Simulation summary

At the PBEsol+DMFT at 600 K, paramagnetic level, Al3VO6 in #146 (double counting: following, bands: pbesol, kelvin: 600) shows a paramagnetic DFT+DMFT gap of 1.79 eV, a largest screened local moment along one axis from paramagnetic DMFT of 1.96 Bohr magnetons and a largest DMFT instantaneous on-site magnetic moment (z component) of 2.15 Bohr magnetons.